LiMnInCl6 (space group P4_2nm) was studied in r²SCAN+U, where its field gradient Vzz (Li) equals 0.031 ×10²¹ V/m², its field gradient's asymmetry (Li) equals 0.97, its quadrupole coupling size (Li) equals 0.030 MHz, its highest NQR line (Li) equals 0.017 MHz, its field gradient Vzz (Mn) equals 1.52 ×10²¹ V/m² and its field gradient's asymmetry (Mn) equals 0.59.